o-HfO2 in Pca21, (Ti_Hf + V_Hf) complex
functional: DFT-HSE06
remark: Ti_Hf–v_Hf(+2) can rearrange into a lower defect; the host may rearrange around Ti_Hf–v_Hf(+2); Ti_Hf–v_Hf can rearrange into a lower defect; the host may rearrange around Ti_Hf(+2); v_Hf(0) can rearrange into a lower defect; the host may rearrange around v_Hf(0); v_Hf can rearrange into a lower defect
binding energy E_b for (Ti_Hf–V_Hf)²⁺ from Ti_Hf²⁺ + V_Hf⁰ (energy cost of separating the pair): 0.62 eV